r2SCAN meta-GGA gives ZrHf₄CN₄ [Imm2] a unit cell volume (Z = 2) of 235.9 Å³ and a volume per atom of 11.80 Å³.

PET-OMAD-S (machine-learned potential) predicts that AuTa [Pmmn] has a unit cell volume of 68.73 Å³ and a number of atoms in the cell of 4.

r2SCAN meta-GGA gives Pd₃Ca₅Te₂ [Cmcm] a unit cell volume (Z = 4) of 1091 Å³ and a volume per atom of 27.27 Å³.

GGA-PBEsol predicts that AlB2-type CrB₂ [P6/mmm] has a unit cell volume of 22.14 Å³ and a number of formula units Z of 1.

r²SCAN+rVV10 gives Ag₄SbTe₄ [C2/m] a unit cell volume (Z = 2) of 490.1 Å³.

HSE06 hybrid DFT gives LiLaO2 [R-3m] a unit cell volume (hexagonal axes, 12 atoms) of 212.5 Å³.

r2SCAN meta-GGA gives Bi2O3 [P31c] a unit cell volume of 319.9 Å³ and a number of formula units Z of 4.

r2SCAN meta-GGA predicts that wurtzite MgTe has a unit cell volume of 135.3 Å³, a number of formula units Z of 2 and a volume per atom of 33.82 Å³.

r2SCAN meta-GGA gives BaSn3O4 [P-62c] a unit cell volume of 312.3 Å³ and a number of atoms in the cell of 16.

GFN1-xTB (tight binding) gives PbTe [P63mc] (remark: doubtful: it relaxed to a cell whose proportions differ from the given one's by over 8%) a unit cell volume (8 atoms) of 259.9 Å³ and a volume per atom of 32.49 Å³.

HSE03 gives SnIn₂S [R-3m] a unit cell volume (hexagonal axes, 12 atoms) of 304.5 Å³ and a volume per atom of 25.37 Å³.

MS0 predicts that TlHg₂AgTe₄ [I-42m] has a unit cell volume (16 atoms) of 546.8 Å³ and a volume per atom of 34.17 Å³.